DFT results

[DFT-PBEsol] monoclinic Nb2S5 in #15: volume of the conventional unit cell (Z = 4) = 567.0 Å³
[hybrid DFT (HSE06)] triclinic AlInLi2SSe3 in #1: conventional cell volume = 189.9 Å³, number of formula units Z = 1, volume per atom = 23.74 Å³
[PET-OMat-S (machine-learned potential)] orthorhombic HgAg2GeSe4 in #31: conventional cell volume (16 atoms) = 440.3 Å³
[PET-OMat-S (machine-learned potential)] H2PbCo2As2O10 in C2/m: cell volume = 385.9 Å³, number of atoms in the cell = 34
[DFT (LDA)] trigonal CdS in #152 (remark: doubtful): volume of the unit cell (6 atoms) = 115.4 Å³
[r2SCAN+D4] orthorhombic Zn2PN3 in #36: conventional cell volume = 247.9 Å³, number of formula units Z = 4
[rVV10] monoclinic Sb2SSeI2 in #6: unit-cell volume (6 atoms) = 204.9 Å³, volume per atom = 34.16 Å³
[GAM] TiAl2 in P2/m: volume of the conventional unit cell = 94.05 Å³, number of formula units Z = 2, volume per atom = 15.68 Å³
[DFT-PBEsol] rhombohedral ordered Cd0.75Zn0.25S in #160: volume of the conventional unit cell (hexagonal axes) = 558.7 Å³, number of atoms in the cell = 24
[optPBE-vdW] trigonal ReNbSTe3 in #156: conventional cell volume (Z = 1) = 150.4 Å³, volume per atom = 25.07 Å³
[DFT-PBE] Rb2AgInBr6 in Fm-3m: unit cell volume = 1385 Å³, number of formula units Z = 4
[rev-vdW-DF2] calomel (HgCl): unit cell volume (8 atoms) = 222.2 Å³
[DFT-PBE] FeCo8Se6S2 in I4/mmm: volume of the unit cell = 528.2 Å³, number of atoms in the cell = 34, volume per atom = 15.54 Å³
[optB86b-vdW] tetragonal Pt6MoZn in #123: unit-cell volume = 120.9 Å³, number of formula units Z = 1
[DFT-PBE] antifluorite Mg2Si: cell volume = 257.2 Å³, number of formula units Z = 4
[r2SCAN+U] CaNpZrO6 in P-31c: volume of the unit cell = 260.8 Å³, number of atoms in the cell = 18, volume per atom = 14.49 Å³
[PET-OMat-S (machine-learned potential)] monoclinic NiCo6Cu in #6: unit cell volume = 87.73 Å³, number of formula units Z = 1
[optB86b-vdW] tetragonal ordered Rb0.5Na0.5InSi in #99: volume of the conventional unit cell = 168.0 Å³, number of atoms in the cell = 6
[hybrid DFT (HSE06)] Pb5SnTe6 in C2/m: volume of the unit cell (24 atoms) = 819.8 Å³, volume per atom = 34.16 Å³
[vdW-DF-C09] hexagonal AuSrAs in #194: conventional cell volume = 144.4 Å³, number of atoms in the cell = 6
[DFT-PBEsol] Zr4O7Te in Pmm2: conventional cell volume (12 atoms) = 168.7 Å³
[PET-OMat-S (machine-learned potential)] Mg2ZrSnS6 in R3: unit cell volume (hexagonal axes, Z = 3) = 647.6 Å³, volume per atom = 21.59 Å³
[DFT-PBE] orthorhombic Bi2KOF5 in #66: unit cell volume (Z = 4) = 599.8 Å³
[DFT (r2SCAN)] triclinic AuRh5C4 in #2: unit-cell volume (80 atoms) = 1015 Å³